When Au₇Ni₃ (C2/m) is calculated with N12, the volume per atom is 15.3 Å³/atom. When La2NiIrB2N2 (P-4m2) is calculated with r2SCAN meta-GGA, the modulus of elasticity in shear is 84.5 GPa, the Young's modulus E is 219 GPa, the negative ratio of transverse to axial strain is 0.30, the mass per unit volume is 8.88 g/cm³, the bulk modulus B is 179 GPa and the universal anisotropy factor AU is 0.25. We ran r2SCAN, for the best-conducting or the mean polarisation on LiHg₂ (P6₂22) and found that its energy ħω_pl of the lowest plasma resonance (highest-conductivity or mean polarisation) is 6.85 eV. When Mg₃Si₄O₁₀F₂(021) (Cc) is calculated with r2SCAN+rVV10 (remark: may be polar), the surface energy γ is 2.08 J m⁻². When YZr2Sn (Fm-3m) is calculated with r2SCAN meta-GGA, the principal plasma energy ratio ħω_p,mid/ħω_p,max is 1, the flat-surface solar absorptance is 43 %, the luminous transmittance in daylight (200 nm film) is 0.00 %, the plasmonic quality factor −ε1/ε2 at 555 nm is 0.06, the reflectance (555 nm) is 49 % and the reflectance contrast between polarisations at 555 nm is 0 points. When NiP₂Se₆ (C2) is calculated with r2SCAN+rVV10, the formation energy per atom is -0.13 eV/atom. We ran r2SCAN meta-GGA on Na₄Ce₃PmS₈ (R3̄m) and found that its electron effective mass is 2.00 m0. We ran r2SCAN+rVV10 on BaSrPtGa (R3m) and found that its ħω_p is 3.33 eV, its square root of the mean-square Fermi velocity is 3.82 ×10⁵ m/s, its ρ0λ product is 18.5 ×10⁻¹⁶ Ω m², its minimum plasma frequency is 2.38 eV, its plasma frequency along the direction where it is highest is 3.71 eV and its resistivity scaling figure of merit ρλ for the best axis is 15.5 ×10⁻¹⁶ Ω m². When Ag₃SeO₃F₃ (R3) is calculated with r2SCAN + SOC (remark: The undoped crystal's own electrons and holes change the coefficient by 10 μV/K or more up to 10²¹ per cm³ at 300 K, up to 10²¹ at 600 K and up to 10²¹ at 900 K, and the second set's often at heavier doping and lower temperature too. Those values, of which some even have their sign reversed, hang on the overlap, and on giving electrons and holes the same relaxation time. r2SCAN can close a real gap. HSE06 gives these bands a gap of 0.95 eV; The holes are so heavy that they may hop rather than move in bands, which the calculation assumes), the Seebeck coefficient S (undoped, DOS scattering, 300 K) is -51 μV K⁻¹, the Seebeck coefficient S (undoped, DOS scattering, 600 K) is -48 μV K⁻¹ and the Seebeck coefficient S (undoped, DOS scattering, 900 K) is -47 μV K⁻¹. When LaAlGe₂ (P3̄m1) is calculated with DFT (PBEsol), the lowest zone-center optical phonon frequency (negative if imaginary) is 69.22 1/cm, the phonon-limited basal-plane resistivity at 300 K is 51.00 μΩ·cm, the phonon contribution to the c-axis resistivity at 300 K is 253.1 μΩ·cm, the dimensionless electron–phonon coupling λel-ph is 0.712 and the electron MFP at 300 K is 3.638 nm. When RbPuGeTe₃ (P2₁/m) is calculated with r2SCAN+rVV10, the Pu atomic magnetic moment μ(Pu) is 4.95 Bohr magnetons. We ran r2SCAN meta-GGA on LaAl₂(101̄1) (P6/mmm) and found that its surface energy γ is 1.03 J m⁻².